Computed values

LaCrO₄ (space group I4₁/amd) by r2SCAN => maximum local moment m_max 0.73 Bohr magnetons, magnetization 0.00 T, energy advantage of parallel spin alignment over the best alternative arrangement -11 meV per magnetic atom
GaVO4 (space group P-421m), no spin by PBE => atomic volume 10.2 Å³ per atom
Zn2GaB3S8 (space group P-4) by r2SCAN => volumetric mass density 3.44 g/cc, E_hull (compound itself excluded from the hull) 48 meV/atom, cohesive energy of the solid 4.08 eV atom⁻¹
GeNF (space group Pca21) by r2SCAN+D4 => formation energy from the elements -1.23 eV atom⁻¹